Computed values

* ZnGa<sub>2</sub>S<sub>4</sub> (zinc thiogallate) [P-42m], temp. 600 K: DFT-r2SCAN κ<sub>lat</sub> (a axis) 7.5 W m-1 K-1, κ<sub>lat</sub> (b axis) 7.5 W m-1 K-1, c-axis phonon thermal conductivity k<sub>ph</sub> 6.3 W m-1 K-1
* YAgTeSe [Cmm2], at 300 K: r2SCAN+rVV10 κ<sub>lat</sub> (a axis) 1.0 W m-1 K-1, κ<sub>lat</sub> (b axis) 0.95 W m-1 K-1, c-axis phonon thermal conductivity k<sub>ph</sub> 0.90 W m-1 K-1
* La4MnSi3O13 [P63], at 600 K: r2SCAN+U κ<sub>lat</sub> (a axis) 1.3 W m-1 K-1, κ<sub>lat</sub> (b axis) 1.3 W m-1 K-1, c-axis phonon thermal conductivity k<sub>ph</sub> 1.3 W m-1 K-1
* tolbachite (CuCl2) [C2/m], at 300 K: r2SCAN+rVV10 κ<sub>lat</sub> (a axis) 1.7 W m-1 K-1, κ<sub>lat</sub> (b axis) 13 W m-1 K-1, c-axis phonon thermal conductivity k<sub>ph</sub> 0.83 W m-1 K-1; vs experiment: thermal conductivity = 5.4 W/(m K) (monoclinic, polycrystal, 298 K)
* PdSiS<sub>3</sub> [C2/m], temp. 600 K: r2SCAN+rVV10 κ<sub>lat</sub> 8.2 W m-1 K-1, phonon thermal conductivity of the isotopically pure crystal 8.3 W m-1 K-1, lattice thermal conductivity at a grain size of 100 nm 6.0 W m-1 K-1, thermal diffusivity α (lattice only) 4.3 mm²/s, C<sub>V</sub> 1.91 MJ/(m³ K), heat-capacity-weighted anharmonic phonon linewidth as a percentage of frequency 1.6
* Ba3LaIrO6 [R-3c], at 600 K: DFT-r2SCAN κ<sub>lat</sub> 2.2 W m-1 K-1, phonon thermal conductivity of the isotopically pure crystal 2.2 W m-1 K-1, lattice thermal conductivity at a grain size of 100 nm 1.9 W m-1 K-1, thermal diffusivity α (lattice only) 0.93 mm²/s, C<sub>V</sub> 2.37 MJ/(m³ K), heat-capacity-weighted anharmonic phonon linewidth as a percentage of frequency 4.7
* TiVO<sub>4</sub> [Pmn2<sub>1</sub>], temp. 300 K: r2SCAN+U κ<sub>lat</sub> (a axis) 14 W m-1 K-1, κ<sub>lat</sub> (b axis) 14 W m-1 K-1, c-axis phonon thermal conductivity k<sub>ph</sub> 7.7 W m-1 K-1
* MnGe(BO<sub>3</sub>)<sub>2</sub> [R-3], temp. 300 K: r2SCAN+U κ<sub>lat</sub> 13 W m-1 K-1, phonon thermal conductivity of the isotopically pure crystal 13 W m-1 K-1, lattice thermal conductivity at a grain size of 100 nm 8.2 W m-1 K-1, thermal diffusivity α (lattice only) 4.7 mm²/s, C<sub>V</sub> 2.75 MJ/(m³ K), heat-capacity-weighted anharmonic phonon linewidth as a percentage of frequency 1.0